Simulation summary

## HgSTe4Zn4 (R3m, No. 160)
DFT-HSE06 results
unit-cell volume (hexagonal axes): 850.1 Å³
number of atoms in the cell: 30

## AlInMgO4 (R3m, No. 160)
SevenNet-0 (machine-learned potential) results
unit-cell volume (hexagonal axes): 242.5 Å³
number of formula units Z: 3
volume per atom: 11.55 Å³

## CaGa2N2 (R-3m, No. 166)
DFT-r2SCAN results
unit-cell volume (hexagonal axes, 15 atoms): 198.2 Å³

## hexagonal Rb3Bi (P63/mmc)
r²SCAN+rVV10 results
unit-cell volume: 402.1 Å³
number of atoms in the cell: 8

## Ta3Ti (Cmmm, No. 65)
DFT-r2SCAN results
unit-cell volume (Z = 2): 142.4 Å³

## rock-salt OSr (Fm-3m, No. 225)
DFT-PBE results
unit-cell volume: 140.9 Å³
number of atoms in the cell: 8
volume per atom: 17.62 Å³

## AuN4Sr8 (R-3m, No. 166)
r²SCAN+rVV10 results
unit-cell volume (hexagonal axes): 1094 Å³
number of atoms in the cell: 39
volume per atom: 28.05 Å³

## Nb2O10TiW (P2_1/m, No. 11)
rev-vdW-DF2 results
unit-cell volume (Z = 2): 383.3 Å³

## Pd (Fm-3m)
DFT-r2SCAN results
unit-cell volume (4 atoms): 59.71 Å³

## InPd2Sm2 (P4/mbm, No. 127)
DFT-r2SCAN results
unit-cell volume: 229.0 Å³
number of formula units Z: 2

## AlCu2ScSe4 (Aem2, No. 39)
PET-OMAD-S (machine-learned potential) results
unit-cell volume: 715.6 Å³
number of formula units Z: 4

## Mg2Si (Fm-3m, No. 225)
PET-MAD-S 1.6+D3(BJ) (machine-learned potential) results
unit-cell volume: 249.1 Å³
number of formula units Z: 4